ordered Sn$_{0.25}$Ge$_{0.75}$ (space group R3m), +0.5% biaxial strain in the (0001) plane by GFN1-xTB (tight binding) -> energy relative to the unstrained structure 0.482 meV per atom, mean in-plane stress (negative in compression) 0.584 GPa